At the r2SCAN+U level, spinel CoFe$_2$O$_4$ shows a vibrational entropy at 50 K of 4.9 J/(mol K), a vibrational entropy at 100 K of 24.5 J/(mol K), a vibrational entropy at 200 K of 76.3 J/(mol K), a vibrational entropy at 298 K of 125.3 J/(mol K), a vibrational entropy at 600 K of 231.0 J/(mol K) and a vibrational entropy at 1000 K of 316.4 J/(mol K). Experimentally, it has a standard entropy of 142.7 J/(mol K) (cubic, 298 K).